Simulation summary

Compound, Space group, Case, Theory, Result
tetragonal HfCo7, P4/mmm, -, r2SCAN meta-GGA, spectral width of the indefinite-permittivity range 0.00 eV; average interband contribution to Im(ε) in the 800–2500 nm range 55
orthorhombic Mg5Sb, Cmmm, -, r2SCAN meta-GGA, ΔHf -0.11 eV/atom
orthorhombic ordered Mg0.5Zn0.5O, Pna21, "(100) facet, top layer MgZnO2, then MgZnO2, from the bulk band edges", r2SCAN meta-GGA, surface IP 6.09 eV
trigonal TiReSSe3, P3m1, -, r²SCAN+D3(BJ), ΔHf -0.76 eV/atom
orthorhombic Li3TaSe2Te2, Cmm2, -0.75% uniaxial strain along [010], r2SCAN meta-GGA, calculated bandgap energy 2.31 eV
BaNi4O8, R-3m, "(0001) surface, ending in half a plane of Ba over 4 O", r2SCAN meta-GGA, specific surface energy 0.70 J/m2
MAX-phase Ti2AlN, -, -0.8% uniaxial strain along [0001], PET-OMat-S (machine-learned potential), elastic strain energy 0.665 meV atom⁻¹; tension-positive uniaxial stress -1.983 GPa
tetragonal LiZnPS4, I-4, -, HSE06+BSE, Eb^exc of the direct-exciton ground state 0.883 eV; n(589 nm) with excitonic effects 2.352
6H-Ba3GdRu2O9, -, -, HSE06 hybrid DFT, calculated direct gap Eg^dir 1.55 eV
monoclinic FeC4O4Br2, C2, -, r²SCAN+U+rVV10, energy above the convex hull 410 meV atom⁻¹; theoretical density 2.72 g/cm3
LaCuRhSi2, I4/mmm, random alloy, r2SCAN meta-GGA, ΔHf -0.83 eV/atom
tetragonal Hf2Pd2In, P4/mbm, -, r2SCAN meta-GGA, electric field gradient (EFG) Vzz at hafnium nuclei 19.5 ×10²¹ V/m²; asymmetry parameter of the electric field gradient at Hf 0.47; Hf quadrupolar coupling constant CQ (absolute value) 1590 MHz; highest NQR transition frequency for Hf 333 MHz; electric field gradient (EFG) Vzz at palladium nuclei 7.52 ×10²¹ V/m²; asymmetry parameter of the electric field gradient at Pd 0.95